According to DFT-r2SCAN, SmBi2O4I (P4/mmm) has a m*_DOS (electrons) of 0.26 m_0, a N_C (300 K) of 3.3e+18 cm^-3, a spacing of the two lowest CBs of 1.68 eV, a hole eff. mass of 0.81 m_0, a m*_DOS,h of 3.3 m_0 and an effective density of states in the valence band at room temperature of 1.5e+20 cm^-3. At the r²SCAN+rVV10 level, TaWMo (Fmm2) shows a shear elastic modulus of 109 GPa and a Young's modulus of elasticity of 288 GPa. According to DFT-r2SCAN, the Ca-Ru-Zn compound Ca2RuZn6 (P-3m1) has a shear elastic modulus of 28.6 GPa, a Young's modulus of elasticity of 75.4 GPa, a Poisson ratio of 0.32, a mass density of 5.91 g/cm^3, a K of 69.6 GPa and a universal anisotropy of 1.7. According to DFT-r2SCAN, the Pd-Pt-Sn compound PdPt5Sn2 (Pbam) has an avg. Im ε_inter for λ from 800 to 2500 nm of 23.